First-principles data

With r²SCAN, we obtain for ZrCu3Ga (space group P21/m) a ΔE_hull of 97 meV atom⁻¹, a cohesive energy (E_coh) of 4.26 eV atom⁻¹, a density of states at the Fermi energy of 0.48 per eV per atom, a band-structure Sommerfeld coefficient γ_band of 5.65 mJ/(mol K²) and a volumetric mass density of 8.11 g cm⁻³.
Calculations on D019 WCo3 (space group P63/mmc) (+0.8% biaxial strain in the (10-10) plane) with PBEsol+DMFT yield a linear specific heat coefficient γ of 18.364 mJ/(mol K²).
In the lab, AlNb2C (P63/mmc) shows a heat capacity of 86 J/(mol K) (ceramic, 298 K). Calculations on 211 MAX phase AlNb2C with r2SCAN, harmonic, at constant volume yield a harmonic vibrational heat capacity at 298 K calculated with r2SCAN of 80.4 J/(mol K).
With r2SCAN+rVV10, we obtain for amorphous Si65B35 oxynitride with 21% N (remark: a learned potential made the glass; the cells have voids) a vibrational entropy at room temperature of 1.53 k_B per atom and a zero-point energy (ZPE) of 115 meV atom⁻¹.
Calculations on AlCoLa4 (space group P2_1/m, monoclinic) with r²SCAN yield a ΔE_hull of 79 meV atom⁻¹, a cohesive energy (E_coh) of 4.13 eV atom⁻¹, a density of states at the Fermi energy of 0.97 per eV per atom, a band-structure Sommerfeld coefficient γ_band of 13.74 mJ/(mol K²) and a volumetric mass density of 6.16 g cm⁻³.
With r2SCAN+rVV10, we obtain for Y4SbP2 (space group Cmcm) a ΔE_hull of 21 meV atom⁻¹, a cohesive energy (E_coh) of 5.40 eV atom⁻¹, a density of states at the Fermi energy of 0.59 per eV per atom, a band-structure Sommerfeld coefficient γ_band of 9.73 mJ/(mol K²), a volumetric mass density of 4.97 g cm⁻³ and a SOC-corrected formation energy of -1.503 eV atom⁻¹.
Calculations on Sn3NiSr (space group Cmmm, orthorhombic) with r²SCAN yield a ΔE_hull of 2 meV atom⁻¹, a cohesive energy (E_coh) of 3.69 eV atom⁻¹, a density of states at the Fermi energy of 0.37 per eV per atom, a band-structure Sommerfeld coefficient γ_band of 4.35 mJ/(mol K²), a volumetric mass density of 6.64 g cm⁻³ and a SOC-corrected formation energy of -0.444 eV atom⁻¹.
With PBEsol+DMFT, we obtain for RuPd4NiSi3 (space group Amm2) a linear specific heat coefficient γ of 10.854 mJ/(mol K²).